DFT results

According to PBEsol, YInCu2Sn2S6 (space group C2) has a m<sub>e</sub>* of 0.47 m_e. According to r2SCAN+rVV10, (HBr)(Br<sub>2</sub>) (space group P-1, #2) has a m<sub>e</sub>* of 0.43 m_e. At the r2SCAN level, HoSeF (space group Pnma, #62) shows a m<sub>e</sub>* of 1.50 m_e. According to HSE06, Ga<sub>4</sub>AlBP<sub>4</sub>Sb<sub>2</sub> (space group Cm, #8) (on the lattice of Ga4AlBAs4Sb2) has a m<sub>e</sub>* of 0.11 m_e.